First-principles data

Task: estimate the r2SCAN result for HfSi on InGaP2(001).
Answer: specific interfacial energy 0.63 J/m²

Task: estimate the r2SCAN result for PtSi on Cd2SeTe(001).
Answer: specific interfacial energy 0.823 J/m²